Calculated properties

SrNp(PO4)2 (Cmce)
functional: DFT (r2SCAN)
electron effective mass m*: 14.00 m_e

La3TiO6 (Cmc2_1)
functional: r2SCAN+U
electron effective mass m*: 2.00 m_e

C12H17NO4S (P2_1)
functional: r2SCAN+rVV10
electron effective mass m*: 6.40 m_e

C12H12AgNO3S (P21)
functional: r2SCAN+rVV10
electron effective mass m*: 3.40 m_e

Ag3HfF9 (Cc)
functional: DFT (r2SCAN)
electron effective mass m*: 24.00 m_e

Na2Li2HfO4 (C2/m)
functional: TASK
remark: doubtful
electron effective mass m*: 1.19 m_e

HfTi3Sn2C6 (P3m1)
functional: DFT (r2SCAN)
remark: doubtful
electron effective mass m*: 1.04 m_e

Y2MgMnO6 (P2_1/c)
functional: r2SCAN+U
electron effective mass m*: 3.30 m_e

Fr3H2Br (P-3m1)
functional: r2SCAN+rVV10
electron effective mass m*: 0.44 m_e

SrCaSn2O6 (Imm2)
functional: DFT (PBEsol)
electron effective mass m*: 0.36 m_e

CdBe2HgTe4 (I-42m)
functional: hybrid DFT (HSE06)
electron effective mass m*: 0.27 m_e

CdZnTe2 (Cm)
functional: r2SCAN+rVV10
electron effective mass m*: 0.12 m_e

InAl3P4 (Amm2), on the lattice of GaAl3P4
functional: MVS
electron effective mass m*: 0.32 m_e

SrLaReN4 (P2_1/m)
functional: DFT (r2SCAN)
electron effective mass m*: 1.30 m_e

Rb2As3 (Fmmm)
functional: r2SCAN+rVV10
electron effective mass m*: 0.77 m_e

silver indium diselenide (P4_2/m), +0.5% uniaxial strain along [100]
functional: vdW-DF2
electron effective mass m*: 0.40 m_e